La2MgSr (Immm) by DFT (r2SCAN) => formation energy relative to the convex hull 86 meV per atom, cohesive energy 2.83 eV per atom, electronic density of states at the Fermi level N(EF) 1.07 per eV per atom, bare electronic specific heat coefficient γ 10.08 mJ/(mol K²), D_calc 4.32 g/cm3
CsCuErSe3 (Cmcm) by r²SCAN+rVV10 => formation energy relative to the convex hull 27 meV per atom, electronic density of states at the Fermi level N(EF) 0.58 per eV per atom, bare electronic specific heat coefficient γ 8.28 mJ/(mol K²), D_calc 5.93 g/cm3, total magnetic moment without the 4f contribution 0.00 μB per formula unit
Al3SiTb6 (I4/mcm) by DFT (r2SCAN) => formation energy relative to the convex hull 33 meV per atom, electronic density of states at the Fermi level N(EF) 0.52 per eV per atom, bare electronic specific heat coefficient γ 12.2 mJ/(mol K²), D_calc 6.84 g/cm3, total magnetic moment without the 4f contribution 0.52 μB per formula unit
Pd3Sn2Sr2 (C2/m) by DFT (r2SCAN) => formation energy relative to the convex hull 80 meV per atom, cohesive energy 3.89 eV per atom, electronic density of states at the Fermi level N(EF) 0.30 per eV per atom, bare electronic specific heat coefficient γ 4.90 mJ/(mol K²), D_calc 7.04 g/cm3, formation energy with SOC -0.688 eV per atom
Ir12P7Y2 (P-3) by DFT (r2SCAN) => formation energy relative to the convex hull 29 meV per atom, cohesive energy 6.33 eV per atom, electronic density of states at the Fermi level N(EF) 0.44 per eV per atom, bare electronic specific heat coefficient γ 22.1 mJ/(mol K²), D_calc 14.45 g/cm3, formation energy with SOC -0.707 eV per atom
Ca13Mg2 (P-1) by DFT (r2SCAN) => formation energy relative to the convex hull 31 meV per atom, cohesive energy 2.03 eV per atom, electronic density of states at the Fermi level N(EF) 1.13 per eV per atom, bare electronic specific heat coefficient γ 39.9 mJ/(mol K²), D_calc 1.57 g/cm3
Ga4InLa2Pt3 (P-4m2) by DFT (r2SCAN) => formation energy relative to the convex hull 26 meV per atom, cohesive energy 4.83 eV per atom, electronic density of states at the Fermi level N(EF) 0.49 per eV per atom, bare electronic specific heat coefficient γ 11.6 mJ/(mol K²), D_calc 10.27 g/cm3, formation energy with SOC -0.956 eV per atom
AsSn2Te (P-3m1) by r²SCAN+rVV10 => formation energy relative to the convex hull 45 meV per atom, cohesive energy 3.27 eV per atom, electronic density of states at the Fermi level N(EF) 0.49 per eV per atom, bare electronic specific heat coefficient γ 4.60 mJ/(mol K²), D_calc 6.72 g/cm3, formation energy with SOC -0.136 eV per atom